Task: estimate the r²SCAN with HSE06 band edges result for a Sr vacancy in Y2SrSi3O10 (P-1).
Answer: PL band width W(300 K) for electron capture by the -1 state 0.79 eV

Q: What does r²SCAN+rVV10 with HSE06 band edges give for a substitutional F impurity at the Te site in MgCa5Te6 (C2/m) (4i site at (0.26, 0, 0.74))?
A: The PL FWHM (300 K, hole capture, initial charge 0) is 0.46 eV.

Q: What does r²SCAN+rVV10 with HSE06 band edges give for a Se vacancy in β-gallium(II) selenide?
A: The PL FWHM (300 K, hole capture, initial charge -1) is 0.34 eV.

Q: What does r²SCAN with HSE06 band edges give for a substitutional Gd impurity at the Zr site in zirconium orthosilicate (I4_1/amd) (remark: further charges may be stable)?
A: The PL band width W(300 K) for electron capture by the 0 state is 0.69 eV.

Q: What does r²SCAN with HSE06 band edges give for a S-on-Ga antisite in monoclinic gallium sesquisulfide (on the 4a site, fractional coordinates 0, 0.07, 0) (remark: further charges may be stable)?
A: The PL band width W(300 K) for electron capture by the 0 state is 0.43 eV.

Task: estimate the r²SCAN with HSE06 band edges result for a substitutional F impurity at the O site in tetragonal lanthanum orthoniobate.
Answer: PL FWHM (300 K, hole capture, initial charge 0) 0.66 eV

Q: What does r²SCAN with HSE06 band edges give for Be on B's site in Ba2Mg(BO3)2 (R-3m) (remark: further charges may be stable)?
A: The PL band width W(300 K) for electron capture by the 0 state is 0.72 eV.

Q: What does r²SCAN+rVV10 with HSE06 band edges give for a substitutional Fe impurity at the Ga site in GaBi3S6 (Cmc2_1) (remark: further charges may be stable)?
A: The PL FWHM (300 K, hole capture, initial charge -1) is 0.28 eV.

Q: What does r²SCAN with HSE06 band edges give for a substitutional Al impurity at the Zr site in Zr3O3N2 (Cm) (on the 2a site, fractional coordinates 0.72, 0, 0.87) (remark: further charges may be stable)?
A: The PL band width W(300 K) for electron capture by the 0 state is 0.60 eV.

Q: What does r²SCAN with HSE06 band edges give for Mg on Si's site in clinoenstatite (MgSiO3) (P21/c) (site 4e at 0.05 0.16 0.82)?
A: The PL band width W(300 K) for electron capture by the -1 state is 0.74 eV.

Q: What does r²SCAN with HSE06 band edges give for Y vacancy in Y3ScO6 (Ia-3)?
A: The PL band width W(300 K) for electron capture by the -2 state is 0.67 eV.

Q: What does r²SCAN with HSE06 band edges give for a substitutional C impurity at the Sb site in RuTaSb (F-43m)?
A: The PL band width W(300 K) for electron capture by the 0 state is 0.27 eV.

Q: What does r²SCAN with HSE06 band edges give for a substitutional P impurity at the S site in disodium tetrasulfide (I-42d) (at (0.12, 0.65, 0.65) on a 16e lattice site)?
A: The PL band width W(300 K) for electron capture by the 0 state is 0.41 eV.

Q: What does r²SCAN with HSE06 band edges give for a N vacancy in gamma-trisilicon tetranitride (Fd-3m)?
A: The PL band width W(300 K) for electron capture by the +2 state is 0.70 eV.

Q: What does r²SCAN with HSE06 band edges give for a substitutional Ti impurity at the Nb site in CNAS (NbAl3Ca3Si2O14) (remark: further charges may be stable)?
A: The PL band width W(300 K) for electron capture by the 0 state is 0.77 eV.

Task: estimate the r²SCAN+rVV10 with HSE06 band edges result for F on S's site in Mg4Se3S (Pmn21).
Answer: PL FWHM (300 K, hole capture, initial charge 0) 0.54 eV